MgCdTe2 (P-4m2) | r2SCAN | powder d 23.7 pm/V | largest d with pump and harmonic polarised alike 32.4 pm/V | Miller ratio 0.185 pm/V
trigonal Al$_2$InF$_9$ (P321, no. 150) | r2SCAN | powder d 0.15 pm/V | largest d with pump and harmonic polarised alike 0.21 pm/V | Miller ratio 0.137 pm/V
monoclinic SnLaF$_7$ (P2$_1$, no. 4) | r2SCAN | powder d 0.16 pm/V | largest d with pump and harmonic polarised alike 0.34 pm/V | Miller ratio 0.100 pm/V
orthorhombic Sb$_3$AsS$_6$ (Pmc2$_1$, no. 26) | r2SCAN | powder d 46.7 pm/V | largest d with pump and harmonic polarised alike 83.7 pm/V | Miller ratio 0.040 pm/V
tetragonal BeCd$_3$S$_4$ (I$\bar{4}$2m, no. 121) | r2SCAN | powder d 9.90 pm/V | largest d with pump and harmonic polarised alike 13.5 pm/V | Miller ratio 0.114 pm/V
monoclinic V$_2$Zn$_4$O$_9$ (P2$_1$, no. 4) | r2SCAN | powder d 1.07 pm/V | largest d with pump and harmonic polarised alike 1.54 pm/V | Miller ratio 0.031 pm/V
Cd4Te3Se (P-43m) | r2SCAN | powder d 50.6 pm/V | largest d with pump and harmonic polarised alike 69.1 pm/V | refractive index 2.706 | Miller ratio 0.200 pm/V
rhombohedral Al$_2$Zn$_3$Se$_6$ (R3, no. 146) | r2SCAN | powder d 7.98 pm/V | largest d with pump and harmonic polarised alike 14.4 pm/V | Miller ratio 0.073 pm/V